Computed values

Al2TiBr8 [C2/c] by r²SCAN+U+rVV10 shifted to the HSE06 gap → refractive index at 589 nm (nearly perpendicular to the bc plane) 1.84, refractive index at 589 nm (along b) 1.87, refractive index at 589 nm (at 3° from c) 1.89
HfS [I41md] by r²SCAN shifted to the HSE06 gap → refractive index at 589 nm (across c) 3.36, refractive index at 589 nm (along c) 3.75
Cr3GeNa3O8 [R-3m] by r²SCAN+U shifted to the HSE06 gap → refractive index at 589 nm (across c) 1.97, refractive index at 589 nm (along c) 1.80
C3H4KN9O3 [P-1] by r²SCAN+rVV10 shifted to the HSE06 gap → refractive index at 589 nm (at 30° from b) 1.65, refractive index at 589 nm (at 28° from a) 1.71, refractive index at 589 nm (at 29° from c) 1.85